| compound | symmetry | theory | result |
|---|---|---|---|
| Zr6RhNi | Pm-3, no. 200 | MACE-MPA-0 (machine-learned potential) | cell volume V 159.3 Å³; number of formula units Z 1 |
| Pt | - | vdW-DF2 | cell volume 69.83 Å³; number of atoms in the cell 4; volume per atom 17.46 Å³ |
| SrRh2Ge2 | I4/mmm, no. 139 | r2SCAN | cell volume (Z = 2) 191.1 Å³ |
| Ta2NbN3 | P-6m2, no. 187 | PBEsol | unit cell volume 63.92 Å³; number of formula units Z 1 |
| La2Nd2H | P4/mmm, no. 123 | r2SCAN+rVV10 | unit cell volume (5 atoms) 142.6 Å³ |
| Ba31O30(OH)Br | C2, no. 5 | r2SCAN | unit cell volume (128 atoms) 2751 Å³ |
| CsRb2NaF4 | Imm2, no. 44 | PBEsol | volume of the unit cell (16 atoms) 341.6 Å³ |
| Cd3S2Se | R3m | r2SCAN | cell volume (hexagonal axes, Z = 3) 477.2 Å³ |
| CaSnTeO6 | P312, no. 149 | r2SCAN | unit-cell volume 121.3 Å³; number of atoms in the cell 9; volume per atom 13.48 Å³ |
| WRhAl | P3112, no. 151 | r2SCAN | conventional cell volume 131.2 Å³; number of formula units Z 3 |
| In2GaPSb2 | I-4m2, no. 119 | PET-OMAD-S (machine-learned potential) | conventional cell volume 351.9 Å³; number of atoms in the cell 12; volume per atom 29.33 Å³ |
| TaO(PO4) | P212121 | r2SCAN | unit cell volume 401.5 Å³; number of atoms in the cell 28 |
| CaNi3Zn2 | P6/mmm, no. 191 | PET-OMat-S (machine-learned potential) | cell volume V (Z = 1) 90.05 Å³ |
| Sr2Ni5Cu5 | Pmmm, no. 47 | r2SCAN | conventional cell volume (Z = 1) 176.3 Å³ |
| B2 RhGa | - | r2SCAN | conventional cell volume 27.08 Å³; number of atoms in the cell 2; volume per atom 13.54 Å³ |
| Hf3Mo2WN6 | P3, no. 143 | MACE-MPA-0 (machine-learned potential) | cell volume V 138.4 Å³; number of formula units Z 1 |
| PdAu6Tl | I4/mmm, no. 139 | r2SCAN | unit cell volume 287.4 Å³; number of atoms in the cell 16; volume per atom 17.96 Å³ |
| LiCrPBr | P3m1, no. 156 | SevenNet-l3i5 (machine-learned potential) | unit cell volume 74.89 Å³; number of formula units Z 1; volume per atom 18.72 Å³ |
| V8CrMo | C2/m, no. 12 | PBEsol | unit cell volume (20 atoms) 259.2 Å³; volume per atom 12.96 Å³ |
| HfZrVSe6 | R3, no. 146 | rev-vdW-DF2 | unit cell volume (hexagonal axes) 625.1 Å³; number of formula units Z 3 |
| Sc3MgN | Pm | r2SCAN | unit-cell volume (Z = 2) 191.3 Å³; volume per atom 19.13 Å³ |
| NbAu2 | P6/mmm, no. 191 | PBEsol | unit cell volume 50.42 Å³; number of formula units Z 1; volume per atom 16.81 Å³ |
| PtCu2 | Cmcm, no. 63 | PET-OMat-S (machine-learned potential) | unit cell volume (Z = 4) 158.4 Å³ |
| Mg3(PO4)2 | P21/c, no. 14 | HSEsol | unit cell volume (Z = 4) 571.0 Å³ |